At the r2SCAN level, Sr₃Ca₂SnS₆ in P1, No. 1 shows a unit cell volume of 310.6 Å³, a number of formula units Z of 1 and a volume per atom of 25.88 Å³.
According to r2SCAN, CrGa in P2₁3, No. 198 (remark: not the ground state; doubtful) has a unit cell volume of 105.5 Å³ and a number of formula units Z of 4.
At the r2SCAN level, SrMg2Cu2 in I4/mmm shows a unit cell volume (Z = 2) of 220.5 Å³.
According to r2SCAN, TaMoS4 in Pmm2 has a unit cell volume of 129.7 Å³, a number of atoms in the cell of 6 and a volume per atom of 21.61 Å³.
At the PBEsol level, GeSc₂Se₂Te₂ in Imm2, No. 44 shows a unit cell volume (Z = 2) of 354.8 Å³ and a volume per atom of 25.35 Å³.
According to PBEsol, InGaAlSb₃ in Amm2, No. 38 has a unit cell volume (24 atoms) of 580.5 Å³.
At the MS-B86bl level, Sb2O3 in P63mc shows a unit cell volume of 280.0 Å³, a number of atoms in the cell of 20 and a volume per atom of 14.00 Å³.
At the PBE level, Hf₄Sn₂SiGeO₁₆ in P-4m2, No. 115 shows a unit cell volume of 296.9 Å³ and a number of formula units Z of 1.